First-principles data

With PBEsol, we obtain for MgCdZn2O4 in Amm2, no. 38 a unit cell volume of 214.3 Å³, a number of atoms in the cell of 16 and a volume per atom of 13.39 Å³.
With r2SCAN, we obtain for Sr2Rh4ZnGa3 in P-4m2, no. 115 a unit cell volume (10 atoms) of 188.9 Å³.
Calculations on NbTiSi4 in Amm2, no. 38 with PBE yield a unit cell volume of 177.2 Å³ and a number of formula units Z of 2.
With PBE, we obtain for Nb2IrB2 in P4/mnc, no. 128 a unit cell volume (20 atoms) of 241.2 Å³ and a volume per atom of 12.06 Å³.
Calculations on CsCl-type NbRu with PBEsol yield a unit cell volume of 30.91 Å³ and a number of formula units Z of 1.
Calculations on SnGe in P63mc, no. 186 with WC yield a unit cell volume of 113.8 Å³ and a number of formula units Z of 2.
Calculations on ThB2C in R-3m, no. 166 with r2SCAN yield a unit cell volume (hexagonal axes) of 446.4 Å³, a number of atoms in the cell of 36 and a volume per atom of 12.40 Å³.
With PBEsol, we obtain for Cr2MnPt3Ni2 in Cmmm (remark: not the ground state) a unit cell volume of 207.8 Å³ and a number of atoms in the cell of 16.
With r2SCAN, we obtain for MnAu4 in I4/m a unit cell volume of 170.5 Å³, a number of formula units Z of 2 and a volume per atom of 17.05 Å³.
Calculations on AlP in P63/mmc, no. 194 with rev-vdW-DF2 yield a unit cell volume (Z = 2) of 100.3 Å³.
Calculations on Li5Cr2H12 in C2/m, no. 12 with r2SCAN yield a unit cell volume (Z = 2) of 319.6 Å³ and a volume per atom of 8.410 Å³.
Calculations on pyrite-type PtBi2 in Pa-3, no. 205 with r2SCAN yield a unit cell volume of 310.2 Å³ and a number of formula units Z of 4.
Calculations on Cd6S5Se in C222, no. 21 with HSE06 yield a unit cell volume of 625.0 Å³ and a number of atoms in the cell of 24.
With PET-MAD-S 1.6+D3(BJ) (machine-learned potential), we obtain for HfSn2S6 in C2/m, no. 12 a unit cell volume (Z = 2) of 410.5 Å³.
Calculations on HfTa2N in P4/nmm, no. 129 with vdW-DF-cx yield a unit cell volume of 119.8 Å³, a number of formula units Z of 2 and a volume per atom of 14.97 Å³.
With r2SCAN, we obtain for TaW4 in I4/m a unit cell volume of 162.4 Å³ and a number of atoms in the cell of 10.
Calculations on Cs2ZrF6 in P-3m1, no. 164 with vdW-DF-C09 yield a unit cell volume (9 atoms) of 167.0 Å³.
Calculations on WZ GaAs with LDA yield a unit cell volume of 89.25 Å³ and a number of formula units Z of 2.
Calculations on ZrWZn6 in P4/mmm with PET-OMat-S (machine-learned potential) yield a unit cell volume of 124.1 Å³ and a number of atoms in the cell of 8.
With r2SCAN, we obtain for BaBr2·H2O in P21/m, no. 11 a unit cell volume of 255.4 Å³ and a number of formula units Z of 2.
With PBE, we obtain for La2CdSe4 in I-42d, no. 122 a unit cell volume (Z = 4) of 753.2 Å³ and a volume per atom of 26.90 Å³.
With r2SCAN, we obtain for PbGe9 in R3m, no. 160 a unit cell volume (hexagonal axes, Z = 3) of 737.3 Å³ and a volume per atom of 24.58 Å³.
Calculations on B2 RuAl with PBEsol yield a unit cell volume (2 atoms) of 26.37 Å³.
Calculations on KCdP in P4/nmm, no. 129 with HSEsol yield a unit cell volume of 150.1 Å³ and a number of formula units Z of 2.
Calculations on Cs2(OH)2·H2O in Pmm2, no. 25 with r²SCAN+rVV10 yield a unit cell volume of 134.3 Å³ and a number of formula units Z of 1.
With PBEsol, we obtain for La8Pt2Se2TeS3 in C2/m, no. 12 a unit cell volume (32 atoms) of 859.1 Å³ and a volume per atom of 26.85 Å³.
With r²SCAN+rVV10, we obtain for AgAuTe2Se2 in P2/c, no. 13 a unit cell volume (Z = 2) of 309.4 Å³ and a volume per atom of 25.78 Å³.
Calculations on TiNiGe in Pnma, no. 62 with LDA yield a unit cell volume of 157.8 Å³ and a number of formula units Z of 4.
Calculations on Magnéli phase Ti9O17 with r2SCAN yield a unit cell volume (Z = 2) of 546.5 Å³.
With PET-OMat-S (machine-learned potential), we obtain for Al3PAs2 in P3m1, no. 156 a unit cell volume of 135.7 Å³, a number of formula units Z of 1 and a volume per atom of 22.62 Å³.
With Stillinger-Weber (force field), we obtain for ZnCdS2 in P-4m2, no. 115 a unit cell volume of 88.62 Å³, a number of atoms in the cell of 4 and a volume per atom of 22.16 Å³.
With HSE06, we obtain for wurtzite MgTe in P63mc, no. 186 a unit cell volume of 135.3 Å³ and a number of formula units Z of 2.